r2SCAN meta-GGA gives rhombohedral NaSr3RuO6 (R-3c) (T = 600 K) a lattice component of thermal conductivity (κ_l) of 2.6 W m⁻¹ K⁻¹, an isotope-pure lattice thermal conductivity (LTC) of 2.6 W m⁻¹ K⁻¹, a κ_lat (grain size 100 nm) of 2.2 W m⁻¹ K⁻¹, a lattice thermal diffusivity α_L of 0.91 mm²/s, a constant-volume volumetric heat capacity ρc_v of 2.81 MJ/(m³ K) and an anharmonic phonon linewidth as a percentage of phonon frequency (weighted by heat capacity) of 4.0.

r2SCAN meta-GGA gives rhombohedral Mn2CrVSe6 (R3) (T = 300 K) (remark: metallic, and in good metals electrons carry most of the heat; the lattice part leaves out scattering by electrons, so may be too high) a lattice component of thermal conductivity (κ_l) of 4.8 W m⁻¹ K⁻¹, an isotope-pure lattice thermal conductivity (LTC) of 4.9 W m⁻¹ K⁻¹, a κ_lat (grain size 100 nm) of 3.2 W m⁻¹ K⁻¹, a lattice thermal diffusivity α_L of 2.5 mm²/s, a constant-volume volumetric heat capacity ρc_v of 1.91 MJ/(m³ K) and an anharmonic phonon linewidth as a percentage of phonon frequency (weighted by heat capacity) of 1.2.

r2SCAN meta-GGA gives LuBiO3 (Pnma) (at 600 K) a lattice contribution to the thermal conductivity parallel to a of 2.4 W m⁻¹ K⁻¹, a lattice thermal conductivity along [010] of 2.4 W m⁻¹ K⁻¹ and a κ_ph ∥ c of 2.7 W m⁻¹ K⁻¹.

r2SCAN+U gives CrVO4-type TiPO4 (T = 300 K) a lattice contribution to the thermal conductivity parallel to a of 22 W m⁻¹ K⁻¹, a lattice thermal conductivity along [010] of 16 W m⁻¹ K⁻¹ and a κ_ph ∥ c of 16 W m⁻¹ K⁻¹.

r2SCAN+rVV10 predicts that HgCd2S3 (Cc) (at 300 K) has a lattice component of thermal conductivity (κ_l) of 0.94 W m⁻¹ K⁻¹, an isotope-pure lattice thermal conductivity (LTC) of 0.95 W m⁻¹ K⁻¹, a κ_lat (grain size 100 nm) of 0.78 W m⁻¹ K⁻¹, a lattice thermal diffusivity α_L of 0.61 mm²/s, a constant-volume volumetric heat capacity ρc_v of 1.53 MJ/(m³ K) and an anharmonic phonon linewidth as a percentage of phonon frequency (weighted by heat capacity) of 3.6.

r2SCAN meta-GGA predicts that La3BeAlS7 (P63) (at 300 K) has a lattice contribution to the thermal conductivity parallel to a of 1.9 W m⁻¹ K⁻¹, a lattice thermal conductivity along [010] of 1.9 W m⁻¹ K⁻¹ and a κ_ph ∥ c of 3.2 W m⁻¹ K⁻¹.

Measurements on NaAlSi3O8 (P-1) find a thermal conductivity of 2.31 W/(m K) (albite, 298 K, natural mineral, Ab99An1). r2SCAN meta-GGA gives low albite (NaAlSi3O8) (T = 300 K) a lattice component of thermal conductivity (κ_l) of 1.9 W m⁻¹ K⁻¹, an isotope-pure lattice thermal conductivity (LTC) of 1.9 W m⁻¹ K⁻¹, a κ_lat (grain size 100 nm) of 1.7 W m⁻¹ K⁻¹, a lattice thermal diffusivity α_L of 0.93 mm²/s, a constant-volume volumetric heat capacity ρc_v of 2.05 MJ/(m³ K) and an anharmonic phonon linewidth as a percentage of phonon frequency (weighted by heat capacity) of 4.8.

r2SCAN meta-GGA gives rhombohedral Y3InO6 (R-3) (T = 300 K) a lattice contribution to the thermal conductivity parallel to a of 13 W m⁻¹ K⁻¹, a lattice thermal conductivity along [010] of 13 W m⁻¹ K⁻¹ and a κ_ph ∥ c of 12 W m⁻¹ K⁻¹.

r2SCAN meta-GGA gives Na3RuO4 (C2/m) (at 600 K) a lattice component of thermal conductivity (κ_l) of 1.3 W m⁻¹ K⁻¹, an isotope-pure lattice thermal conductivity (LTC) of 1.3 W m⁻¹ K⁻¹, a κ_lat (grain size 100 nm) of 1.2 W m⁻¹ K⁻¹, a lattice thermal diffusivity α_L of 0.39 mm²/s, a constant-volume volumetric heat capacity ρc_v of 3.34 MJ/(m³ K) and an anharmonic phonon linewidth as a percentage of phonon frequency (weighted by heat capacity) of 8.0.

r2SCAN+rVV10 gives Rb2Ba6Sb5HO (I4/mcm) (at 300 K) a lattice component of thermal conductivity (κ_l) of 0.90 W m⁻¹ K⁻¹, an isotope-pure lattice thermal conductivity (LTC) of 0.90 W m⁻¹ K⁻¹, a κ_lat (grain size 100 nm) of 0.72 W m⁻¹ K⁻¹, a lattice thermal diffusivity α_L of 0.83 mm²/s, a constant-volume volumetric heat capacity ρc_v of 1.08 MJ/(m³ K) and an anharmonic phonon linewidth as a percentage of phonon frequency (weighted by heat capacity) of 2.7.

r2SCAN+U predicts that rhombohedral Mn2CrTaO6 (R3) (T = 300 K) has a lattice contribution to the thermal conductivity parallel to a of 6.0 W m⁻¹ K⁻¹, a lattice thermal conductivity along [010] of 6.0 W m⁻¹ K⁻¹ and a κ_ph ∥ c of 6.1 W m⁻¹ K⁻¹.

r2SCAN meta-GGA predicts that trigonal La6MnGe2S14 (P3) (T = 300 K) has a lattice component of thermal conductivity (κ_l) of 1.9 W m⁻¹ K⁻¹, an isotope-pure lattice thermal conductivity (LTC) of 1.9 W m⁻¹ K⁻¹, a κ_lat (grain size 100 nm) of 1.2 W m⁻¹ K⁻¹, a lattice thermal diffusivity α_L of 1.2 mm²/s, a constant-volume volumetric heat capacity ρc_v of 1.60 MJ/(m³ K) and an anharmonic phonon linewidth as a percentage of phonon frequency (weighted by heat capacity) of 2.4.

r2SCAN meta-GGA predicts that rock-salt HfC (Fm-3m) (at 600 K) (remark: metallic, and in good metals electrons carry most of the heat; by r2SCAN, their part is 56 W/(m K) at 300 K; the lattice part leaves out scattering by electrons, so may be too high) has a lattice component of thermal conductivity (κ_l) of 30 W m⁻¹ K⁻¹, an isotope-pure lattice thermal conductivity (LTC) of 31 W m⁻¹ K⁻¹, a κ_lat (grain size 100 nm) of 20 W m⁻¹ K⁻¹, a lattice thermal diffusivity α_L of 9.7 mm²/s, a constant-volume volumetric heat capacity ρc_v of 3.06 MJ/(m³ K) and an anharmonic phonon linewidth as a percentage of phonon frequency (weighted by heat capacity) of 1.5.

r2SCAN meta-GGA predicts that triclinic CaAg2ZnF8 (P-1) (T = 300 K) has a lattice contribution to the thermal conductivity parallel to a of 1.6 W m⁻¹ K⁻¹, a lattice thermal conductivity along [010] of 1.6 W m⁻¹ K⁻¹ and a κ_ph ∥ c of 1.6 W m⁻¹ K⁻¹.

r2SCAN meta-GGA predicts that hexagonal BaPtO3 (P6_3mc) (T = 600 K) has a lattice component of thermal conductivity (κ_l) of 4.8 W m⁻¹ K⁻¹, an isotope-pure lattice thermal conductivity (LTC) of 4.9 W m⁻¹ K⁻¹, a κ_lat (grain size 100 nm) of 4.3 W m⁻¹ K⁻¹, a lattice thermal diffusivity α_L of 1.9 mm²/s, a constant-volume volumetric heat capacity ρc_v of 2.48 MJ/(m³ K) and an anharmonic phonon linewidth as a percentage of phonon frequency (weighted by heat capacity) of 3.3.

r2SCAN+U predicts that orthorhombic Ni3V2O8 (Cmce) (T = 300 K) has a lattice component of thermal conductivity (κ_l) of 12 W m⁻¹ K⁻¹, an isotope-pure lattice thermal conductivity (LTC) of 12 W m⁻¹ K⁻¹, a κ_lat (grain size 100 nm) of 6.7 W m⁻¹ K⁻¹, a lattice thermal diffusivity α_L of 4.3 mm²/s, a constant-volume volumetric heat capacity ρc_v of 2.86 MJ/(m³ K) and an anharmonic phonon linewidth as a percentage of phonon frequency (weighted by heat capacity) of 1.4.

r2SCAN meta-GGA predicts that monoclinic Ag2Nb4O11 (Cc) (T = 300 K) has a lattice component of thermal conductivity (κ_l) of 1.4 W m⁻¹ K⁻¹, an isotope-pure lattice thermal conductivity (LTC) of 1.4 W m⁻¹ K⁻¹, a κ_lat (grain size 100 nm) of 1.4 W m⁻¹ K⁻¹, a lattice thermal diffusivity α_L of 0.54 mm²/s, a constant-volume volumetric heat capacity ρc_v of 2.64 MJ/(m³ K) and an anharmonic phonon linewidth as a percentage of phonon frequency (weighted by heat capacity) of 6.3.

r2SCAN+U predicts that monoclinic Mn5O8 (C2/m) (T = 600 K) has a lattice contribution to the thermal conductivity parallel to a of 5.1 W m⁻¹ K⁻¹, a lattice thermal conductivity along [010] of 7.2 W m⁻¹ K⁻¹ and a κ_ph ∥ c of 7.6 W m⁻¹ K⁻¹.

r2SCAN meta-GGA gives monoclinic Ti3SnO8 (P2) (T = 300 K) a lattice component of thermal conductivity (κ_l) of 7.8 W m⁻¹ K⁻¹, an isotope-pure lattice thermal conductivity (LTC) of 7.8 W m⁻¹ K⁻¹, a κ_lat (grain size 100 nm) of 5.3 W m⁻¹ K⁻¹, a lattice thermal diffusivity α_L of 2.7 mm²/s, a constant-volume volumetric heat capacity ρc_v of 2.87 MJ/(m³ K) and an anharmonic phonon linewidth as a percentage of phonon frequency (weighted by heat capacity) of 2.2.

r2SCAN meta-GGA predicts that trigonal BaPdWO6 (P312) (T = 600 K) has a lattice contribution to the thermal conductivity parallel to a of 2.3 W m⁻¹ K⁻¹, a lattice thermal conductivity along [010] of 2.3 W m⁻¹ K⁻¹ and a κ_ph ∥ c of 1.4 W m⁻¹ K⁻¹.

r2SCAN meta-GGA predicts that Pb2Ti4O9F2 (C2/m) (at 300 K) has a lattice component of thermal conductivity (κ_l) of 2.0 W m⁻¹ K⁻¹, an isotope-pure lattice thermal conductivity (LTC) of 2.0 W m⁻¹ K⁻¹, a κ_lat (grain size 100 nm) of 1.9 W m⁻¹ K⁻¹, a lattice thermal diffusivity α_L of 0.77 mm²/s, a constant-volume volumetric heat capacity ρc_v of 2.64 MJ/(m³ K) and an anharmonic phonon linewidth as a percentage of phonon frequency (weighted by heat capacity) of 5.4.

r2SCAN meta-GGA gives monoclinic GdCu2O4 (C2/c) (T = 600 K) a lattice contribution to the thermal conductivity parallel to a of 6.5 W m⁻¹ K⁻¹, a lattice thermal conductivity along [010] of 7.4 W m⁻¹ K⁻¹ and a κ_ph ∥ c of 6.6 W m⁻¹ K⁻¹.

r2SCAN+U predicts that trigonal ScWMoO6 (P-31c) (T = 600 K) has a lattice component of thermal conductivity (κ_l) of 5.2 W m⁻¹ K⁻¹, an isotope-pure lattice thermal conductivity (LTC) of 5.3 W m⁻¹ K⁻¹, a κ_lat (grain size 100 nm) of 3.5 W m⁻¹ K⁻¹, a lattice thermal diffusivity α_L of 1.6 mm²/s, a constant-volume volumetric heat capacity ρc_v of 3.27 MJ/(m³ K) and an anharmonic phonon linewidth as a percentage of phonon frequency (weighted by heat capacity) of 3.6.

r2SCAN meta-GGA gives cubic ZnSi64 (P-43m) (T = 300 K) a lattice component of thermal conductivity (κ_l) of 31 W m⁻¹ K⁻¹, an isotope-pure lattice thermal conductivity (LTC) of 32 W m⁻¹ K⁻¹, a κ_lat (grain size 100 nm) of 13 W m⁻¹ K⁻¹, a lattice thermal diffusivity α_L of 19 mm²/s, a constant-volume volumetric heat capacity ρc_v of 1.66 MJ/(m³ K) and an anharmonic phonon linewidth as a percentage of phonon frequency (weighted by heat capacity) of 0.41.

r2SCAN meta-GGA gives SrAl2Si2O8 (P-3c1) (at 300 K) a lattice component of thermal conductivity (κ_l) of 6.5 W m⁻¹ K⁻¹, an isotope-pure lattice thermal conductivity (LTC) of 6.5 W m⁻¹ K⁻¹, a κ_lat (grain size 100 nm) of 5.0 W m⁻¹ K⁻¹, a lattice thermal diffusivity α_L of 3.3 mm²/s, a constant-volume volumetric heat capacity ρc_v of 1.96 MJ/(m³ K) and an anharmonic phonon linewidth as a percentage of phonon frequency (weighted by heat capacity) of 1.2.

r2SCAN+U predicts that Eu2MnSi2O7 (P-421m) (at 300 K) has a lattice contribution to the thermal conductivity parallel to a of 1.1 W m⁻¹ K⁻¹, a lattice thermal conductivity along [010] of 1.1 W m⁻¹ K⁻¹ and a κ_ph ∥ c of 0.89 W m⁻¹ K⁻¹.

r2SCAN meta-GGA predicts that Ca2CuO3 (Immm) (at 300 K) has a lattice contribution to the thermal conductivity parallel to a of 8.9 W m⁻¹ K⁻¹, a lattice thermal conductivity along [010] of 12 W m⁻¹ K⁻¹ and a κ_ph ∥ c of 9.4 W m⁻¹ K⁻¹.

r2SCAN meta-GGA gives Cr5Ge3 (I4/mcm) (at 300 K) (remark: metallic, and in good metals electrons carry most of the heat; the lattice part leaves out scattering by electrons, so may be too high) a lattice contribution to the thermal conductivity parallel to a of 3.0 W m⁻¹ K⁻¹, a lattice thermal conductivity along [010] of 3.0 W m⁻¹ K⁻¹ and a κ_ph ∥ c of 2.0 W m⁻¹ K⁻¹.

r2SCAN meta-GGA gives tetragonal ThNCl (P4/nmm) (T = 300 K) a lattice contribution to the thermal conductivity parallel to a of 11 W m⁻¹ K⁻¹, a lattice thermal conductivity along [010] of 11 W m⁻¹ K⁻¹ and a κ_ph ∥ c of 1.8 W m⁻¹ K⁻¹.

r2SCAN meta-GGA gives monoclinic YP5 (P2_1/m) (T = 600 K) a lattice contribution to the thermal conductivity parallel to a of 3.5 W m⁻¹ K⁻¹, a lattice thermal conductivity along [010] of 5.4 W m⁻¹ K⁻¹ and a κ_ph ∥ c of 4.8 W m⁻¹ K⁻¹.

r2SCAN+U gives double perovskite Ca2FeSbO6 (T = 300 K) a lattice contribution to the thermal conductivity parallel to a of 6.1 W m⁻¹ K⁻¹, a lattice thermal conductivity along [010] of 5.9 W m⁻¹ K⁻¹ and a κ_ph ∥ c of 6.3 W m⁻¹ K⁻¹.

r2SCAN meta-GGA gives monoclinic Li5NbO5 (C2/c) (T = 300 K) a lattice contribution to the thermal conductivity parallel to a of 3.8 W m⁻¹ K⁻¹, a lattice thermal conductivity along [010] of 3.8 W m⁻¹ K⁻¹ and a κ_ph ∥ c of 3.5 W m⁻¹ K⁻¹.